triclinic Fe2OBr4 [P-1]
functional: r2SCAN+U+rVV10
volume of the conventional unit cell (Z = 1): 199.1 Å³

hexagonal AgMo3S3 [P6_3/m]
functional: LDA
cell volume V: 232.5 Å³
number of formula units Z: 2

triclinic K2B4O7 [P-1]
functional: RPBE
unit cell volume: 682.8 Å³
number of formula units Z: 4

orthorhombic FeY2S4 [Cmc2_1]
functional: r2SCAN+rVV10
unit cell volume: 577.9 Å³
number of formula units Z: 4

monoclinic HgPb2O2Cl2 [C2/m]
functional: HSE06
unit-cell volume (Z = 2): 321.6 Å³

InAlPSb [P2221]
functional: r2SCAN
volume of the unit cell (8 atoms): 218.1 Å³

orthorhombic HgPt2Ra2 [Immm]
functional: r2SCAN
volume of the conventional unit cell: 288.8 Å³
number of formula units Z: 2
volume per atom: 28.88 Å³

orthorhombic CaO2 [Pnnm]
functional: r2SCAN
unit cell volume: 74.34 Å³
number of formula units Z: 2
volume per atom: 12.39 Å³

trigonal ordered Ge0.5Si0.5O2 [P312]
functional: PBEsol
unit cell volume: 199.6 Å³
number of atoms in the cell: 12

triclinic WHfO5 [P-1]
functional: HSE06+D3
unit cell volume: 177.4 Å³
number of atoms in the cell: 14

tetragonal Li2CsI3 [P-4m2]
functional: r2SCAN
volume of the conventional unit cell (6 atoms): 229.0 Å³

hexagonal Bi2ZnSr6 [P-62m]
functional: r2SCAN+rVV10
cell volume: 343.3 Å³
number of atoms in the cell: 9

tetragonal Al3W4 [I4/mmm]
functional: r2SCAN
conventional cell volume: 215.4 Å³
number of atoms in the cell: 14
volume per atom: 15.39 Å³

orthorhombic TiGa2O4Se [Pbcm]
functional: r2SCAN+U+rVV10
cell volume: 428.5 Å³
number of formula units Z: 4
volume per atom: 13.39 Å³

monoclinic ordered Sn0.3Ge0.3Si0.4 [Cm]
functional: PBE
unit cell volume (20 atoms): 518.9 Å³

Ni2TiAl [Fm-3m]
functional: r2SCAN
conventional cell volume (16 atoms): 199.8 Å³
volume per atom: 12.49 Å³